Computed values

r²SCAN gives CsSr2GaO4 in No. 63 an energy separation between the two highest valence bands of 0.00 eV.
r2SCAN+rVV10 predicts that C6H14S2Te in No. 2 has an energy separation between the two highest valence bands of 0.02 eV.